Simulation summary

When a tin-site vacancy in Ag₂BaSe₄Sn (I222) (defect formation energy minimized over growth conditions) is calculated with r2SCAN+rVV10 with HSE06 band edges, the formation energy with Fermi level at valence band top (charge 0) is 1.23 eV, the formation energy with Fermi level at valence band top (charge -1) is 1.26 eV, the formation energy with Fermi level at valence band top (charge -2) is 1.39 eV, the formation energy with Fermi level at valence band top (charge -3) is 3.12 eV and the formation energy with Fermi level at valence band top (charge -4) is 3.59 eV.

We ran r2SCAN with HSE06 band edges on a neodymium dopant on a germanium site in cubic spinel Ge₃N₄ (8a position, fractional coordinates 0.12, 0.12, 0.12, equilibrated with the crystal's decomposition phases) and found that its formation energy with Fermi level at valence band top (charge +2) is 4.48 eV and its formation energy with Fermi level at valence band top (charge -1) is 6.30 eV.